{"formula": "InSn(BF4)F2", "sg": "C2", "xc": "r2SCAN+rVV10", "remark": "has imaginary modes", "most imaginary phonon frequency [cm-1]": -31, "highest phonon frequency [cm-1]": 1130, "highest longitudinal phonon frequency at gamma [cm-1]": 1128}
{"formula": "GeAs2Te4", "sg": "R-3m", "xc": "r2SCAN+rVV10", "remark": "has imaginary modes", "most imaginary phonon frequency [cm-1]": -72, "highest phonon frequency [cm-1]": 196}
{"formula": "In3TaO7", "sg": "P-1", "xc": "r2SCAN meta-GGA", "remark": "has imaginary modes", "most imaginary phonon frequency [cm-1]": -101, "highest phonon frequency [cm-1]": 919}
{"formula": "SrCuMgF6", "sg": "P-31c", "xc": "r2SCAN meta-GGA", "remark": "has imaginary modes", "most imaginary phonon frequency [cm-1]": -80, "highest phonon frequency [cm-1]": 564, "highest longitudinal phonon frequency at gamma [cm-1]": 564}
{"formula": "As2TeSe2", "sg": "R-3m", "xc": "r2SCAN+rVV10", "remark": "has imaginary modes", "most imaginary phonon frequency [cm-1]": -87, "highest phonon frequency [cm-1]": 232}